{"compound": "cotunnite-type BaH2", "method": "optB86b-vdW", "E_f [eV per atom]": -0.61, "lab value": "formation enthalpy -177 kJ/mol, or -0.6115 eV/atom (298 K)"}
{"compound": "C2TiW2", "space_group": "No. 166", "method": "r2SCAN", "E_f [eV per atom]": -0.45}
{"compound": "BPt2", "space_group": "No. 194", "method": "PBE", "E_f [eV per atom]": -0.18}
{"compound": "MgAg2GeS4", "space_group": "P-42m", "method": "PBEsol", "E_f [eV per atom]": -0.52}
{"compound": "Hf3Zr3FeSe2", "space_group": "P31m", "system": "2 + 2 superlattice", "method": "rVV10", "E_f [eV per atom]": -0.56}
{"compound": "Ta2OsIr2NiZn2", "space_group": "P-4m2", "method": "SCAN+rVV10", "E_f [eV per atom]": -0.44}
{"compound": "Hf6CuTe2", "space_group": "P-62m", "method": "vdW-DF2", "remark": "doubtful: it includes the strain energy of another functional's geometry", "E_f [eV per atom]": -0.10}
{"compound": "AgGa5Sr2", "space_group": "No. 63", "method": "r2SCAN", "E_f [eV per atom]": -0.44}